First-principles data

According to Boltzmann equation in the hybrid HSE06, manganese iron gallium oxide (MnFeGaO$_{4}$) (space group Imma) (temperature: 300) has an average frequency-normalised phonon broadening at 300 K at the HSE06 level of 2.0 % and a coherence fraction κ$_{C}$/κ$_{L}$ at 300 K (HSE06, BTE) of 3.39 %.